Calculated properties

[r2SCAN] Mg6PdCd2 (P-62m): formation energy relative to the convex hull = 0.0 meV/atom, E_coh = 2.08 eV per atom, density of states at the Fermi energy = 0.34 per eV per atom, band value of the electronic specific heat coefficient = 7.11 mJ/(mol K²), calculated density = 4.33 g/cm³
[r2SCAN] hafnium titanium indium nitride Hf2Ti4In3N3 (C2/c, no. 15): formation energy relative to the convex hull = 10 meV/atom, E_coh = 5.59 eV per atom, density of states at the Fermi energy = 0.47 per eV per atom, band value of the electronic specific heat coefficient = 13.4 mJ/(mol K²), calculated density = 8.56 g/cm³, ΔH_f (incl. SOC) = -1.177 eV per atom